Calculations on CuInSnO4 (space group Imma) with vdW-DF-cx yield a total spin moment of 0.23 μB/formula unit.

With r2SCAN+U+rVV10, we obtain for MnFeO2(OH) (space group C2/c) a total spin moment of 2.50 μB/formula unit.

Calculations on Co2SeS3 (space group Pm) with DFT-r2SCAN yield a total spin moment of 2.00 μB/formula unit.

With WC, we obtain for Hf2CoMg (space group F-43m) (remark: another spin order may be lower) a total spin moment of 0.61 μB/formula unit.

Calculations on V2FeC2 (space group Cmc21) with MS-B86bl (remark: another spin order may be lower) yield a total spin moment of 1.75 μB/formula unit.

With OFR2, we obtain for CoMn3Ni4 (space group P4/mmm) (remark: not the ground state) a total spin moment of 8.73 μB/formula unit.

Calculations on Cu3Sn3S8 (space group R-3m) with DFT-r2SCAN yield a total spin moment of 1.00 μB/formula unit.

Calculations on Cs2CuF4 (space group I4/mmm) with DFT-r2SCAN yield a total spin moment of 0.00 μB/formula unit.